Simulation summary

| compound | symmetry | method | remark | result |
|---|---|---|---|---|
| Y8Ni | P-62m | PBEsol | - | unit cell volume 252.1 Å³; number of atoms in the cell 9 |
| MnCr₃S₅Br | Cm | r²SCAN | - | unit cell volume (20 atoms) 377.2 Å³; volume per atom 18.86 Å³ |
| Ta₂WNb₂C₅ | P3m1 | optPBE-vdW | - | unit cell volume (10 atoms) 115.0 Å³ |
| AcIrGaSn₂ | P4/nmm | BEEF-vdW | - | unit cell volume 250.7 Å³; number of formula units Z 2; volume per atom 25.07 Å³ |
| Mg₂FeIr₅B₂ | P4/mbm | PBE | - | unit cell volume 261.0 Å³; number of atoms in the cell 20 |
| TiV3Mo2Ru2N4 | C2 | PET-MAD-S 1.6 (machine-learned potential) | - | unit cell volume (Z = 2) 267.8 Å³ |
| Hf₃Si₃N₈ | R3 | PET-OMat-S (machine-learned potential) | - | unit cell volume (hexagonal axes) 497.8 Å³; number of atoms in the cell 42 |
| InTiS₂ | R3̄m | r²SCAN | - | unit cell volume (hexagonal axes, Z = 3) 256.3 Å³ |
| CaY6Bi2MgSe6 | Fm-3m | r2SCAN+rVV10 | - | unit cell volume 1651 Å³; number of atoms in the cell 64; volume per atom 25.79 Å³ |
| AuScO | P1̄ | r²SCAN | - | unit cell volume 1062 Å³; number of formula units Z 24 |
| purple plague (AuAl₂) | - | PBE | - | unit cell volume (12 atoms) 222.5 Å³; volume per atom 18.54 Å³ |
| C40 NbSi2 | P6222 | r²SCAN | - | unit cell volume 130.8 Å³; number of formula units Z 3; volume per atom 14.54 Å³ |
| SnPt₃S₈ | P3̄m1 | r2SCAN+D3(BJ)-ATM+SOC | - | unit cell volume (12 atoms) 241.9 Å³ |
| Sr₅In | Cmcm | r²SCAN | - | unit cell volume (24 atoms) 1175 Å³ |
| Li₂In₄Bi₂Se₃S | C2 | HSE06 | - | unit cell volume 704.2 Å³; number of formula units Z 2 |
| Ta₂W₂Al₁₁ | C2/m | r²SCAN | - | unit cell volume (30 atoms) 459.0 Å³; volume per atom 15.30 Å³ |
| LaAuSb₂ | P4/nmm | PET-OMat-S (machine-learned potential) | - | unit cell volume 211.7 Å³; number of atoms in the cell 8 |
| NiPtGe₂ | P2₁/m | r²SCAN | - | unit cell volume 119.2 Å³; number of formula units Z 2 |
| CsRb₃Pd₂Te₄ | C2 | PBEsol | - | unit cell volume 699.6 Å³; number of formula units Z 2; volume per atom 34.98 Å³ |
| Ca5MgS6 | C2/m | r²SCAN | - | unit cell volume 532.8 Å³; number of atoms in the cell 24 |
| SrVNO2 | Ima2 | PET-OMAD-S (machine-learned potential) | doubtful: it relaxed to a cell whose proportions differ from the given one's by over 8% | unit cell volume 222.8 Å³; number of formula units Z 4; volume per atom 11.14 Å³ |
| Pt₅InSi | P4/mmm | SevenNet-l3i5 (machine-learned potential) | - | unit cell volume 114.3 Å³; number of formula units Z 1 |
| ZnTlAsSe | R3m | optB88-vdW | - | unit cell volume (hexagonal axes, 12 atoms) 334.5 Å³ |
| CrB-type CaSi | Cmcm | PBE | - | unit cell volume (Z = 4) 190.4 Å³ |